Calculations on GaTaF6 (Fm-3m) with r²SCAN yield an elastic constant (C11) of 32.4 GPa, an elastic constant (C12) of 8.4 GPa and an elastic constant (C44) of 0.3 GPa. With r²SCAN, we obtain for BaSr$_{2}$B$_{2}$O$_{6}$ (C2/m) an elastic constant (C46) of 12.4 GPa. Calculations on GaRh$_{2}$Mg$_{2}$ (P4/mbm) with r²SCAN yield an elastic constant (C11) of 209 GPa, an elastic constant (C12) of 137 GPa, an elastic constant (C13) of 64.9 GPa, an elastic constant (C33) of 149 GPa, an elastic constant (C44) of 45.5 GPa and an elastic constant (C66) of 81.7 GPa. Calculations on Fe$_{5}$CaAs$_{3}$ (P2$_{1}$/m) with r²SCAN yield an elastic constant (C46) of -0.2 GPa. With r²SCAN, we obtain for Co2RhSe4 (P-1) an elastic constant (C24) of -12.2 GPa, an elastic constant (C25) of -4.1 GPa, an elastic constant (C26) of -13.8 GPa, an elastic constant (C34) of 6.6 GPa, an elastic constant (C35) of 16.6 GPa and an elastic constant (C36) of -5.3 GPa. Calculations on ThTe$_{2}$I$_{2}$ (C2/m) with r2SCAN+rVV10 yield an elastic constant (C44) of 8.9 GPa, an elastic constant (C55) of 5.5 GPa, an elastic constant (C66) of 16.1 GPa, an elastic constant (C15) of -1.6 GPa, an elastic constant (C25) of -0.6 GPa and an elastic constant (C35) of -2.3 GPa. Calculations on AlIn$_{2}$Pd$_{3}$Zr$_{3}$ (Amm2) with r²SCAN yield an elastic constant (C44) of 67.0 GPa, an elastic constant (C55) of 79.0 GPa and an elastic constant (C66) of 79.5 GPa. With r2SCAN+rVV10, we obtain for ZnMnIn4S8 (Cm) an elastic constant (C46) of 2.4 GPa. With r²SCAN, we obtain for TmNdS$_{3}$ (P2$_{1}$/m) an elastic constant (C46) of -3.5 GPa. With r²SCAN, we obtain for BaPtCuAl (R3m) an elastic constant (C11) of 127 GPa, an elastic constant (C12) of 57.2 GPa, an elastic constant (C13) of 33.0 GPa, an elastic constant (C33) of 95.2 GPa, an elastic constant (C44) of 12.3 GPa and an elastic constant (C14) of -2.3 GPa. With r²SCAN, we obtain for Rh$_{5}$RuLa$_{8}$ (I$\bar{4}$) an elastic constant (C16) of -1.7 GPa. Calculations on Bi$_{2}$ZnSr (I4/mmm) with r2SCAN+rVV10 yield an elastic constant (C11) of 86.5 GPa, an elastic constant (C12) of 35.2 GPa, an elastic constant (C13) of 23.1 GPa, an elastic constant (C33) of 44.8 GPa, an elastic constant (C44) of 18.2 GPa and an elastic constant (C66) of 39.0 GPa. Calculations on SrCo2SbF8 (P-1) with r2SCAN+U yield an elastic constant (C44) of 22.0 GPa, an elastic constant (C55) of 36.0 GPa, an elastic constant (C66) of 24.9 GPa, an elastic constant (C14) of -4.9 GPa, an elastic constant (C15) of -6.4 GPa and an elastic constant (C16) of 0.1 GPa. Calculations on Co$_{2}$YGeSi (I4mm) with r²SCAN yield an elastic constant (C11) of 265 GPa, an elastic constant (C12) of 92.3 GPa, an elastic constant (C13) of 98.7 GPa, an elastic constant (C33) of 227 GPa, an elastic constant (C44) of 110 GPa and an elastic constant (C66) of 116 GPa. Calculations on C$_{4}$H$_{10}$N$_{3}$O$_{5}$P (P$\bar{1}$) with r2SCAN+rVV10 yield an elastic constant (C44) of 10.9 GPa, an elastic constant (C55) of 8.2 GPa, an elastic constant (C66) of 4.3 GPa, an elastic constant (C14) of 1.9 GPa, an elastic constant (C15) of -0.3 GPa and an elastic constant (C16) of 0.7 GPa. Calculations on CaLaFeMoO6 (Pc) with r2SCAN+U yield an elastic constant (C44) of 90.2 GPa, an elastic constant (C55) of 74.4 GPa, an elastic constant (C66) of 76.7 GPa, an elastic constant (C15) of 2.7 GPa, an elastic constant (C25) of 3.1 GPa and an elastic constant (C35) of -7.4 GPa.